First-principles data

Formula	Symmetry	System	Functional	Remark	Result
Heusler CuAuZn2	Fm-3m	-	r²SCAN	-	shortest Au–Zn distance 2.64 Å; shortest Cu–Zn distance 2.64 Å
Ir2Si	Pnma	-	r²SCAN	-	root-mean-square displacement of Ir along one axis at 0 K 0.027 Å; root-mean-square displacement of Si along one axis at 0 K 0.045 Å
K2S(110)/Rb2PtS2(001) stack	-	-	r2SCAN+rVV10	-	interfacial work of separation 0.460 J m⁻²; shortest nearest-neighbour distance across the interface 3.09 Å; interface dipole potential 0.802 eV
K3Al2As3	P21/m	-	r2SCAN+rVV10 and r2SCAN	-	position of the strongest infrared absorption band 301 1/cm; IR intensity of the most intense mode 546 km/mol; combined IR intensity of all vibrational modes 1886 km/mol; highest longitudinal-optic (LO) polar mode frequency 409 1/cm
Al8Ta6O27F	P1	-	r²SCAN	-	[111] hole mass 3.2 m_e; hole effective mass at 14° from the a axis 19 m_e; m_h* at 14° from [01−1] 20 m_e
FeCoPt6	P4/mmm	-	r²SCAN	-	elastic tensor component C11 338 GPa; elastic tensor component C12 202 GPa; elastic tensor component C13 201 GPa; elastic tensor component C33 339 GPa; elastic tensor component C44 113 GPa; elastic tensor component C66 118 GPa
Cs3AuI2	I4/mmm	-	rev-vdW-DF2	-	mean atomic volume 55.5 A^3/atom
Ag2InSnSb2	R3m	-	optB88-vdW	-	mean atomic volume 26.4 A^3/atom
BaCuAgSb2	I-4m2	-	r2SCAN+rVV10	-	volume-specific absorption cross-section σ_abs/V of a small sphere in H₂O (400–700 nm) 15 μm²/μm³; volume-specific absorption cross-section σ_abs/V of a small sphere in H₂O (700–1350 nm) 3.9 μm²/μm³
BiGaAlSe4	P4/nnc	-	r2SCAN+rVV10	-	E_hull 2 meV/atom; atomisation energy per atom 3.62 eV/atom; crystallographic density D_x 5.47 g cm⁻³; formation energy with SOC -0.713 eV/atom
AgRhSnS3	Cmcm	-	r²SCAN	-	imaginary part of the interband dielectric function at 0.5 eV 6.4; imaginary part of the interband dielectric function at 0.75 eV 12; imaginary part of the interband dielectric function at 1 eV 7.6; imaginary part of the interband dielectric function at 1.25 eV 6.4; imaginary part of the interband dielectric function at 1.5 eV 6.7; imaginary part of the interband dielectric function at 2 eV 12
PdPt12In3	P4/mmm	-	r²SCAN	-	elastic tensor component C11 284 GPa; elastic tensor component C12 194 GPa; elastic tensor component C13 197 GPa; elastic tensor component C33 290 GPa; elastic tensor component C44 74.9 GPa; elastic tensor component C66 74.7 GPa
Y2ScNi	Pnma	-	GGA-PBEsol	-	crystallographic density D_x 5.01 g cm⁻³; energy above the lowest-energy combination of other phases 25 meV/atom; density of states at the Fermi energy 1.02 per eV per atom
PdGeS3	C2/m	chlorine replacing sulfur (Cl_S), most favourable growth environment for this defect, position 4i, (x, y, z) = (0.13, 0, 0.97)	r2SCAN+rVV10 with HSE06 band edges	-	formation energy E_f of the defect with charge +1 for a Fermi level at the top of the valence band -0.13 eV; formation energy E_f of the defect with charge 0 for a Fermi level at the top of the valence band 1.64 eV; formation energy E_f of the defect with charge -1 for a Fermi level at the top of the valence band 3.41 eV; formation energy E_f of the defect with charge -2 for a Fermi level at the top of the valence band 6.31 eV
Ca3SnO(110)/AlF3(10-14) stack	-	-	r2SCAN+rVV10	-	interfacial work of separation 1.01 J m⁻²; shortest nearest-neighbour distance across the interface 2.29 Å; interface dipole potential -3.01 eV
Sr2Au4Ge3Bi	P-4m2	-	r²SCAN	-	reflectivity (450 nm) 49 %; reflectivity (550 nm) 47 %; reflectivity (633 nm) 47 %; reflectivity (650 nm) 48 %
BaSb2O6	P-31m	carbon replacing oxygen (C_O), in the growth environment that most promotes this defect	r2SCAN with HSE06 band edges	further charges may be stable	formation energy with the Fermi level at midgap 4.58 eV
Al2MoO6	P42/mnm	(001) surface, 4.3 Å film	WC	-	surface ionization energy 5.68 eV
ZrSbAs	P2/m	-	r2SCAN+rVV10	-	crystallographic density D_x 6.61 g cm⁻³; energy above the lowest-energy combination of other phases 75 meV/atom; atomisation energy per atom 4.77 eV/atom; density of states at the Fermi energy 0.36 per eV per atom
MnGeAsO	P4/nmm	-	r2SCAN+rVV10	-	net magnetic moment μ 0.00 μB per atom
CaLa2ZrO6	R3	-	r²SCAN	-	energy separation between the two highest valence bands 0.05 eV
LuNiO2	P21/m	double counting: following, bands: pbesol, kelvin: 600	PBEsol+DMFT at 600 K	-	share of a single magnetic ion species in the poorer gap edge's states by dynamical mean field theory (DMFT) 84 %
Ba4Sn3O10(001) surface	I4/mmm	top layer O, then Ba, from the bulk band edges	r²SCAN	-	surface ionization energy 4.06 eV
SrCa2SbN	P4/mmm	-	r²SCAN	-	E_hull 21 meV/atom; atomisation energy per atom 3.88 eV/atom; crystallographic density D_x 4.11 g cm⁻³; formation energy with SOC -1.222 eV/atom
Ba2BiFeO6	Fm-3m	evaluated at temperature T = 300 K	r2SCAN+U	-	phonon thermal conductivity 5.3 W/mK; κ_L (isotopically pure) 5.3 W/mK; phonon thermal conductivity κ_ph in grains of size 100 nm 4.0 W/mK; thermal diffusivity α (lattice only) 2.1 mm²/s; constant-volume volumetric heat capacity ρc_v 2.51 MJ/(m³ K); C_v-weighted anharmonic phonon linewidth as % of frequency 3.0
ZrTiNSe	P-6m2	-	BEEF-vdW	-	formation energy per atom -1.36 eV/atom
Tl2PbHfCl8	P2/m	-	r2SCAN+rVV10	-	abs(C_Q) for Hf 1051 MHz; highest zero-field quadrupole resonance frequency of the Hf nuclei 222 MHz
Heusler YPd2Sb	-	-	r²SCAN	-	shortest Pd–Sb distance 2.93 Å; shortest Y–Pd distance 2.93 Å
ScNi4Pd	F-43m	-	r²SCAN	-	d ln μ/d ln V of the magnetic moment μ 1.55; bulk modulus B 178 GPa
NbW2Mo4	C2/m	+0.8% strain applied along the [001] axis	GGA-PBEsol	-	calculated bandgap energy 0.00 eV
AgHgSI	Pmma	-	r2SCAN and r2SCAN+rVV10	-	highest longitudinal-optic (LO) polar mode frequency 344 1/cm
Hg2BeTe3	Cmc21	interstitial hydrogen (H_i), in the growth environment that most promotes this defect	r2SCAN+rVV10 with HSE06 band edges	-	formation energy E_f of the defect with charge +1 for a Fermi level at the top of the valence band 1.22 eV; formation energy E_f of the defect with charge -1 for a Fermi level at the top of the valence band 2.54 eV